According to r2SCAN+U, triclinic Cu3ZnV4O14 [P1] has a conventional cell volume (Z = 1) of 293.3 Å³. At the r2SCAN level, cubic Fr2YAgF6 [Fm-3m] shows a conventional cell volume of 802.8 Å³ and a number of atoms in the cell of 40. According to r2SCAN, cubic Fe13Pt3 [Pm-3m] has a conventional cell volume (16 atoms) of 202.7 Å³. At the r2SCAN level, tetragonal Mg4MoRh5 [P4/mmm] shows a conventional cell volume (10 atoms) of 146.4 Å³. At the r2SCAN level, hexagonal CoSb6Se2 [P-62m] shows a conventional cell volume of 225.9 Å³ and a number of formula units Z of 1. According to MACE-MPA-0 (machine-learned potential), tetragonal C5SnN8 [I-4] has a conventional cell volume (28 atoms) of 275.6 Å³. At the PBE level, monoclinic SnSi2O6 [C2] shows a conventional cell volume of 268.0 Å³, a number of formula units Z of 2 and a volume per atom of 14.89 Å³. According to r2SCAN, LaGaGe [I41md] has a conventional cell volume (12 atoms) of 281.2 Å³. According to r2SCAN, Zn16TaSi15O48 [P1] has a conventional cell volume (Z = 1) of 892.8 Å³ and a volume per atom of 11.16 Å³. According to PET-OMat-S (machine-learned potential), monoclinic SnSiGe2 [Cm] has a conventional cell volume of 620.8 Å³ and a number of formula units Z of 6. At the PET-MAD-S 1.6 (machine-learned potential) level, AlB2-type zirconium diboride shows a conventional cell volume (3 atoms) of 30.79 Å³ and a volume per atom of 10.26 Å³. According to HSE06+D3, antifluorite lithium selenide [Fm-3m] has a conventional cell volume of 195.7 Å³ and a number of formula units Z of 4. At the r2SCAN+U level, tetragonal Ra2YUO6 [I4/m] shows a conventional cell volume (20 atoms) of 341.4 Å³. According to PBEsol, LaTcSi3 [I4mm] has a conventional cell volume of 181.8 Å³ and a number of atoms in the cell of 10. According to r2SCAN, rhombohedral CdZn6Se7 [R3m] has a conventional cell volume (hexagonal axes, Z = 3) of 988.8 Å³ and a volume per atom of 23.54 Å³. According to r2SCAN, PdCu2Ga [P4/mmm] has a conventional cell volume of 52.03 Å³ and a number of atoms in the cell of 4. According to r2SCAN, tetragonal LaYNb4Ru6 [I4/mmm] has a conventional cell volume of 423.5 Å³, a number of formula units Z of 2 and a volume per atom of 17.65 Å³. According to PBE, tetragonal Ce3Sc2Zr2Cu3 [P4/mmm] has a conventional cell volume (10 atoms) of 206.9 Å³ and a volume per atom of 20.69 Å³. According to r2SCAN+rVV10, Ni2Mn3V3O12 [P1] has a conventional cell volume of 195.0 Å³ and a number of formula units Z of 1. At the r2SCAN+rVV10 level, orthorhombic copper stannate (CuSnO3) [Ibca] shows a conventional cell volume (Z = 16) of 919.2 Å³. At the revTPSS level, tetragonal K3NbO8 [I-42m] shows a conventional cell volume of 378.9 Å³ and a number of atoms in the cell of 24. According to WC, cubic niobium monoxide (NbO) [Pm-3m] has a conventional cell volume (Z = 3) of 74.07 Å³. At the r2SCAN+rVV10 level, rhombohedral RbScO2 [R-3m] shows a conventional cell volume (hexagonal axes, Z = 3) of 173.8 Å³ and a volume per atom of 14.48 Å³. At the r2SCAN level, orthorhombic Ba3MgZn3 [Cmcm] shows a conventional cell volume of 930.7 Å³ and a number of atoms in the cell of 28. At the PBE level, cubic silver (Ag) [Fm-3m] shows a conventional cell volume (4 atoms) of 71.32 Å³. At the SevenNet-l3i5 (machine-learned potential) level, orthorhombic CoAu5 [Cmmm] (remark: not the ground state; doubtful: it relaxed to a cell whose proportions differ from the given one's by over 8%) shows a conventional cell volume (12 atoms) of 201.8 Å³. According to SevenNet-l3i5 (machine-learned potential), Ti2O3 [R-3c] has a conventional cell volume (hexagonal axes, 30 atoms) of 316.5 Å³. According to vdW-DF-cx, NaMnF3 [Pnma] has a conventional cell volume of 256.6 Å³, a number of formula units Z of 4 and a volume per atom of 12.83 Å³. According to MACE-MPA-0 (machine-learned potential), orthorhombic RhCo3Ir5 [Imm2] has a conventional cell volume (18 atoms) of 241.9 Å³. At the PBE level, A15 Nb3Bi shows a conventional cell volume of 154.8 Å³ and a number of atoms in the cell of 8. At the r2SCAN level, orthorhombic CuAlSnS4 [Imma] shows a conventional cell volume (28 atoms) of 531.4 Å³ and a volume per atom of 18.98 Å³. According to rev-vdW-DF2, rhombohedral PbSnAs2 [R3m] has a conventional cell volume (hexagonal axes, 12 atoms) of 423.0 Å³.